First-principles data

| Crystal | Symmetry | System | Functional | Result |
|---|---|---|---|---|
| lautite (CuAsS) | Pnma | neutral copper vacancy, in the copper-rich limit | r²SCAN | formation energy 0.40 eV |
| YZrIn2 | P4/mmm | - | r²SCAN | plasma frequency 4.32 eV; rms Fermi velocity 5.16 ×10⁵ m/s; resistivity times mean free path 14.6 ×10⁻¹⁶ Ω m²; lowest plasma frequency 3.47 eV; highest plasma frequency 4.69 eV; resistivity times mean free path along best axis 12.2 ×10⁻¹⁶ Ω m² |